Simulation summary

| formula | symmetry | theory | result |
|---|---|---|---|
| Y₂Mn₂Co₁₅ | R3̄m | r2SCAN | unit cell volume (hexagonal axes, 57 atoms) 732.4 Å³ |
| CSi₅ | R32 | GAM | unit cell volume (hexagonal axes) 576.2 Å³; number of formula units Z 6 |
| TeBr₃ | Cm | vdW-DF | unit cell volume (16 atoms) 616.2 Å³; volume per atom 38.51 Å³ |
| Cu2SiSSe2 | Cmc21 | HSE06 | unit cell volume 475.6 Å³; number of formula units Z 4; volume per atom 19.82 Å³ |
| MgGa₆Al₅Nb₃O₂₄ | Cm | r2SCAN | conventional cell volume (Z = 2) 858.8 Å³; volume per atom 11.01 Å³ |
| Ca₂CuFeO₄ | P4/mmm | PBE+rVV10L | cell volume 96.36 Å³; number of atoms in the cell 8 |
| tin dichloride | Fm3̄m | r2SCAN+rVV10 | unit cell volume 324.1 Å³; number of formula units Z 4 |
| HfTiS₄ | Pc | PBE | unit cell volume 231.5 Å³; number of atoms in the cell 12; volume per atom 19.29 Å³ |